[DFT (r2SCAN)] ZnPt3O6 (Cmmm), (0 0 1) surface, terminated by half a plane of Pt2O2 over ZnPtO4: surface energy = 2.04 J/m2